First-principles data

Cu2RhCl6 [P-1] was studied in r2SCAN+rVV10, where its exfoliation energy without layer relaxation equals 19.0 meV Å⁻², its basal spacing of the crystal equals 5.70 angstrom and its nearest atom-pair distance across the interlayer gap equals 3.48 angstrom.